Computed values

Formula & Symmetry & Method & Result \\
\hline
RaGe & Cmcm, no. 63 & DFT-r2SCAN & volume of the unit cell 286.6 Å³; number of formula units Z 4 \\
ZnBaSbF & P4/nmm, no. 129 & DFT-r2SCAN & unit cell volume (8 atoms) 193.5 Å³ \\
HfMoN2 & P3m1 & DFT-PBE & volume of the unit cell (8 atoms) 88.23 Å³ \\
BiMgRb & P4/nmm, no. 129 & DFT-PBEsol & volume of the conventional unit cell 210.6 Å³; number of atoms in the cell 6; volume per atom 35.11 Å³ \\